First-principles data

| Compound | Symmetry | Functional | Remark | Result |
|---|---|---|---|---|
| Al₂FeMn | I4̄m2, no. 119 | HSE06 | - | total spin moment per formula unit 5.63 μB |
| Pb15ZnTe16 | Im-3m | HSEsol | - | net magnetic moment 0.00 μB per formula unit |
| TiSi₂AsPS₂ | Pnma, no. 62 | r2SCAN | - | total magnetic moment per formula unit 0.00 μB |
| Na2GaAlSe4 | I-42m | HSE06 | - | total spin moment 0.00 μB/formula unit |
| In₈Sc₇LaF₄₈ | R3̄, no. 148 | r²SCAN0 | - | total magnetic moment per formula unit 0.00 μB |
| NaLiV2Mo2O12 | Cm | r²SCAN+rVV10 | - | magnetic moment per formula unit 0.00 μB |
| Ga₃AsSe₃ | Cm, no. 8 | r²SCAN+rVV10 | - | magnetic moment 0.00 μB per formula unit |
| Al₇Ga₆Mn₄Ge₄ | F4̄3m, no. 216 | PBE | another spin order may be lower | magnetic moment 1.43 μB/formula unit |